Simulation summary

## ordered AgTa0.25Nb0.75O3 in Im-3m, #229
r2SCAN+rVV10 results
conventional cell volume (40 atoms): 493.2 Å³

## Pd3LiSr3 in Cmcm, #63
SevenNet-l3i5 (machine-learned potential) results
cell volume V: 728.4 Å³
number of atoms in the cell: 28

## 2H-CrCuO2
r2SCAN+U+rVV10 results
cell volume V (8 atoms): 86.56 Å³

## Mo2W6V3 in C2/m, #12
PBEsol results
unit cell volume (22 atoms): 327.4 Å³
volume per atom: 14.88 Å³

## Pb2Ru in P42/mnm, #136
PBEsol results
unit cell volume (6 atoms): 153.3 Å³

## NiFeScP2 in I-4m2, #119
r2SCAN results
unit cell volume: 129.7 Å³
number of formula units Z: 2
volume per atom: 12.97 Å³

## chalcopyrite GaAgSe2
PBEsol results
unit cell volume: 388.8 Å³
number of formula units Z: 4
volume per atom: 24.30 Å³

## Pt7Cu in Fm-3m
SG4 results
unit cell volume (32 atoms): 465.8 Å³

## BaAgPb6 in P4/mmm
LDA results
conventional cell volume: 254.2 Å³
number of formula units Z: 1

## FeCo in P-6m2, #187
BLYP results
unit cell volume (2 atoms): 21.35 Å³

## SnB2VO6 in R-3, #148
r2SCAN results
unit cell volume (hexagonal axes): 325.5 Å³
number of formula units Z: 3

## zincite (ZnO)
PBE results
unit cell volume: 48.82 Å³
number of atoms in the cell: 4

## wurtzite SiC
r2SCAN+rVV10 results
volume of the unit cell (Z = 2): 41.24 Å³
volume per atom: 10.31 Å³

## RbN2 in I4/mmm, #139
PBE+D3 results
conventional cell volume (Z = 2): 137.7 Å³

## Fe4PbTeO9 in Pmc21, #26
r2SCAN+U results
unit cell volume (30 atoms): 409.2 Å³

## MnTa3B3 in Cmcm, #63
r2SCAN results
cell volume: 315.6 Å³
number of atoms in the cell: 28